(10$\bar{1}$1)-oriented Sr$_{2}$Rh$_{3}$Ir surface in R$\bar{3}$m, Rh-terminated, with Sr beneath and, on the other side, Sr-terminated, with Rh$_{2}$Ir beneath by r²SCAN → mean surface energy 1.22 J/m², mean tensile surface stress averaged over directions 2.3 N/m
La$_{2}$PtAu$_{3}$ in Pmm2 by r²SCAN → calculated band gap with spin-orbit coupling 0.00 eV
K$_{2}$Ga$_{2}$As$_{2}$O$_{7}$ in P$\bar{3}$m1 by r2SCAN shifted to the HSE06 gap → onset of direct absorption at 1 per μm 5.60 eV, calculated onset above band gap 0.11 eV, onset of direct absorption at 10 per μm 5.65 eV, direct absorption at 589 nm 0.00 per μm, efficiency of an ideal solar cell 0.5 μm thick by direct absorption 0.0 %
Li2CdSiS4 in Pmn21, Li vacancy by r2SCAN with HSE06 band edges (remark: further charges may be stable) → zero phonon line (electron capture at charge 0) 2.78 eV, relaxation energy (electron capture at charge 0) 0.66 eV, mean phonon energy (electron capture at charge 0) 40 meV, lower bound on the Huang Rhys factor (electron capture at charge 0) 16.6, classical barrier to nonradiative capture (electron capture at charge 0) 1.72 eV, emission peak if radiative (electron capture at charge 0) 2.12 eV